Computed values

At the r2SCAN meta-GGA level, trigonal As$_2$MgZn$_2$ in P$\bar{3}$m1 shows an avg. on-site spring constant k of Mg of 40 N/m, an avg. on-site spring constant k of Zn of 78 N/m and an avg. on-site spring constant k of As of 118 N/m. According to r2SCAN meta-GGA, orthorhombic N$_4$Ti$_3$Zr in Cmmm has an avg. on-site spring constant k of Zr of 296 N/m, an avg. on-site spring constant k of Ti of 165 N/m and an avg. on-site spring constant k of N of 221 N/m. According to r2SCAN meta-GGA, monoclinic La$_3$NOSe$_2$ in C2/m has an avg. on-site spring constant k of La of 159 N/m, an avg. on-site spring constant k of O of 108 N/m, an avg. on-site spring constant k of N of 150 N/m and an avg. on-site spring constant k of Se of 77 N/m. At the r2SCAN meta-GGA level, triclinic BaLa$_2$O$_8$Te in P$\bar{1}$ shows an avg. on-site spring constant k of Ba of 88 N/m, an avg. on-site spring constant k of La of 211 N/m, an avg. on-site spring constant k of Te of 735 N/m and an avg. on-site spring constant k of O of 186 N/m. At the r²SCAN+U level, trigonal Mn$_2$NiO$_6$ in P$\bar{3}$1m shows an avg. on-site spring constant k of Ni of 177 N/m, an avg. on-site spring constant k of Mn of 326 N/m and an avg. on-site spring constant k of O of 212 N/m. According to r2SCAN meta-GGA, monoclinic HoK$_3$O$_8$P$_2$ in P2$_1$/m has an avg. on-site spring constant k of K of 53 N/m, an avg. on-site spring constant k of Ho of 220 N/m, an avg. on-site spring constant k of P of 1015 N/m and an avg. on-site spring constant k of O of 319 N/m. At the r²SCAN+U level, orthorhombic Mg$_2$NiO$_4$ in Imma shows an avg. on-site spring constant k of Mg of 216 N/m, an avg. on-site spring constant k of Ni of 524 N/m and an avg. on-site spring constant k of O of 242 N/m. According to r2SCAN meta-GGA, rhombohedral AlC$_2$KO$_6$ in R$\bar{3}$ has an avg. on-site spring constant k of K of 50 N/m, an avg. on-site spring constant k of Al of 302 N/m, an avg. on-site spring constant k of C of 926 N/m and an avg. on-site spring constant k of O of 431 N/m. According to r2SCAN meta-GGA, Zn2GeSiAs4 in I-4 has an avg. on-site spring constant k of Zn of 108 N/m, an avg. on-site spring constant k of Ge of 190 N/m, an avg. on-site spring constant k of Si of 208 N/m and an avg. on-site spring constant k of As of 177 N/m. According to r²SCAN+rVV10, triclinic Ba(OH)I·4H$_2$O in P$\bar{1}$ has an avg. on-site spring constant k of Ba of 106 N/m, an avg. on-site spring constant k of O of 478 N/m, an avg. on-site spring constant k of H of 246 N/m and an avg. on-site spring constant k of I of 33 N/m. At the r²SCAN+U level, monoclinic CuNi$_2$O$_8$P$_2$ in P2$_1$/c shows an avg. on-site spring constant k of Cu of 202 N/m, an avg. on-site spring constant k of Ni of 195 N/m, an avg. on-site spring constant k of P of 982 N/m and an avg. on-site spring constant k of O of 349 N/m. At the r²SCAN+U level, KMo5O13 in P21 shows an avg. on-site spring constant k of K of 31 N/m, an avg. on-site spring constant k of Mo of 468 N/m and an avg. on-site spring constant k of O of 207 N/m.